Calculated properties

GGA-PBEsol gives Ag2ZnGeSe2Te2 in C2 a formation energy of -0.2 eV per atom. HSE gives D019 V3Sn a formation energy of -0.1 eV per atom. Experimentally, V3Sn (cubic, Pm-3n) has a formation enthalpy of -66.9 kJ/mol, or -0.173 eV/atom (298 K). rSCAN predicts that tetragonal lithium gallium selenide (LiGaSe2) in I-42d, #122 has a formation energy of -1.1 eV per atom. r²SCAN predicts that Sc2NiAl8 in P4/mmm has a formation energy of -0.5 eV per atom. r²SCAN gives tetragonal dysprosium platinum boride DyPt3B in P4mm, #99 a formation energy of -1.0 eV per atom. r2SCAN+rVV10 predicts that monoclinic barium platinum arsenide Ba6Pt2As in C2/m, #12 has a formation energy of -0.8 eV per atom. r²SCAN gives tetragonal intermetallic Ti4RuRh3 in P4/mmm, #123 a formation energy of -0.8 eV per atom. r2SCAN+rVV10 predicts that CsAgTe in P-6m2 has a formation energy of -0.8 eV per atom.